DFT results

| formula | symmetry | case | method | remark | solution energy relative to the elemental solute [eV] |
|---|---|---|---|---|---|
| ZrTi7N8 | Fm-3m | dilute Hf solute | DFT (r2SCAN) | it replaces Zr; with a chemical potential of -2.88 eV for the replaced atom | -3.04 |